According to r²SCAN, monoclinic CoPtV2Si4 (space group Pm, monoclinic) (remark: doubtful: it relaxed to a cell whose proportions differ from the given one's by over 8%) has a cell volume of 107.8 Å³ and a number of atoms in the cell of 8.
According to MACE-MPA-0 (machine-learned potential), trigonal Ta2Mo4C3N3 (space group P3m1, trigonal) has a cell volume of 125.2 Å³, a number of atoms in the cell of 12 and a volume per atom of 10.44 Å³.